Calculated properties

PdPtNiTe6 (P312) by PBEsol => cell volume V (9 atoms) 211.2 Å³
La2PdSn6 (Amm2) by r2SCAN => cell volume V (18 atoms) 495.7 Å³
Sn9W4S23 (P3) by HSE06+D3 => cell volume V (36 atoms) 770.0 Å³
Mg2B3 (C2/m) by MACE-MPA-0 (machine-learned potential) => cell volume V (Z = 2) 134.1 Å³
Tl3Al3P3Sb2As (P31m) by PET-OMat-S+D3(BJ) (machine-learned potential) => cell volume V (Z = 1) 325.0 Å³
W2GaC (Cm) by SevenNet-0 (machine-learned potential) => cell volume V (8 atoms) 107.3 Å³
zircon-type ytterbium orthovanadate by PBE+U => cell volume V (24 atoms) 321.6 Å³
VSe4 (C2/c) by r²SCAN+rVV10 => cell volume V 508.8 Å³, number of atoms in the cell 20